Calculated properties

BiRhBr6 (No. 5) was studied in r2SCAN+rVV10, where its m*_DOS,h equals 2.5 m₀, its 300 K effective density of valence-band states N_V equals 1e+20 per cm³ and its VB1–VB2 splitting equals 0.42 eV. hafnium triselenide (No. 63) was studied in r2SCAN+rVV10, where its m*_DOS,h equals 0.72 m₀, its 300 K effective density of valence-band states N_V equals 1.5e+19 per cm³ and its VB1–VB2 splitting equals 0.06 eV. CdSb6S8I4 (No. 2) was studied in r2SCAN+rVV10, where its m*_DOS,h equals 1.7 m₀, its 300 K effective density of valence-band states N_V equals 5.4e+19 per cm³ and its VB1–VB2 splitting equals 0.06 eV. Bi2F7 (No. 11) was studied in r2SCAN+rVV10, where its m*_DOS,h equals 2.0 m₀, its 300 K effective density of valence-band states N_V equals 7.3e+19 per cm³ and its VB1–VB2 splitting equals 0.01 eV. C12H12EuNaO12 (No. 20) was studied in r2SCAN+rVV10, where its m*_DOS,h equals 5.7 m₀, its 300 K effective density of valence-band states N_V equals 3.4e+20 per cm³, its separation of the two highest valence bands in the VBM spin channel equals 0.16 eV and its energy spacing ΔE between the α- and β-spin valence-band tops equals 0.00 eV. LiAgFeBr5 (No. 15) was studied in r2SCAN+U+rVV10, where its m*_DOS,h equals 5.6 m₀, its 300 K effective density of valence-band states N_V equals 3.3e+20 per cm³ and its separation of the two highest valence bands in the VBM spin channel equals 0.00 eV. C14H11CsO4 (No. 15) was studied in r2SCAN+rVV10, where its m*_DOS,h equals 5.8 m₀, its 300 K effective density of valence-band states N_V equals 3.5e+20 per cm³ and its VB1–VB2 splitting equals 0.00 eV.